First-principles data

When P63/mmc TaS2(0001) on I-42m NiSi3P4(101) is calculated with r2SCAN+rVV10 (remark: this method failed a lab check: work of separation), the work of separation W_sep is 0.644 J/m2.

When a PtSi (100)/AlN (10-10) stack is calculated with r2SCAN+rVV10 (remark: this method failed a lab check: work of separation), the work of separation W_sep is 2.20 J/m2.

When a Na2O (111)/Bi2In4S9 (101) stack is calculated with r2SCAN+rVV10, the work of separation W_sep is 0.681 J/m2, the minimum interfacial distance is 2.11 Å and the interface dipole Δ is -0.768 eV.

When a TiW (110) [bcc (110)]/CuAlS2 (110) stack is calculated with r2SCAN+rVV10 (remark: this method failed a lab check: work of separation), the work of separation W_sep is 2.20 J/m2.

We ran r2SCAN+rVV10 on a SrMg2Sb2 (0001)/tetragonal PbTiO3 (100) stack and found that its work of separation W_sep is 1.33 J/m2, its minimum interfacial distance is 2.04 Å and its interface dipole Δ is 0.394 eV.

When a BaSb2O6 (11-20)/BaSnO3 (100) stack is calculated with r2SCAN+rVV10, the work of separation W_sep is 1.75 J/m2, the minimum interfacial distance is 2.01 Å and the interface dipole Δ is 0.841 eV.

We ran r2SCAN+rVV10 on a TiSe2 (0001)/Pt2B (0001) stack and found that its work of separation W_sep is 1.42 J/m2, its minimum interfacial distance is 2.49 Å and its contact potential Vc is 0.0505 eV.

When polar orthorhombic hafnia-type ZrO2 (100) covered by Pt (111) is calculated with r2SCAN+rVV10 (remark: this method failed a lab check: a work of adhesion's change between two substrates), the work of separation W_sep is 1.41 J/m2, the adhesion energy Wad (capped at twice the metal's surface energy) is 1.41 J/m2 and the Young contact angle θY is 109 °.